Computed values

1. Ag₂SiSSe₂ (space group Cmc2₁, #36): GGA-PBEsol volume of the unit cell (24 atoms) 540.1 Å³, volume per atom 22.50 Å³
2. MgBeH4 (space group I41/a): r²SCAN volume of the unit cell (24 atoms) 180.7 Å³
3. TaVO₅ (space group Pmc2₁, #26): PW91 volume of the unit cell (14 atoms) 221.0 Å³
4. Ga₃AlN₃As (space group Cm, #8): r2SCAN+D3(BJ)-ATM volume of the unit cell 214.0 Å³, number of formula units Z 2, volume per atom 13.37 Å³
5. YIrC₂ (space group Amm2, #38): optB88-vdW volume of the unit cell (8 atoms) 109.2 Å³
6. ZnGa₂SiN₄ (space group I4̄2m, #121): r2SCAN+D3(BJ) volume of the unit cell (16 atoms) 170.9 Å³
7. Tb₂Al₂Si₃ (space group R3̄m, #166): r²SCAN volume of the unit cell (hexagonal axes) 451.9 Å³, number of atoms in the cell 21
8. Pd₂NiSn (space group Fm3̄m, #225): DFT-LDA volume of the unit cell 232.0 Å³, number of formula units Z 4
9. LaZnSbN (space group R3m, #160): SOGGA volume of the unit cell (hexagonal axes, Z = 3) 265.2 Å³
10. RbCdAs (space group P4/nmm, #129): r²SCAN volume of the unit cell 177.6 Å³, number of atoms in the cell 6
11. Cd₃HgF₈ (space group Pm, #6): PBEsol+D3(BJ) volume of the unit cell 144.7 Å³, number of formula units Z 1
12. MgGa₂Te₄ (space group I4̄, #82): HSEsol volume of the unit cell 440.4 Å³, number of formula units Z 2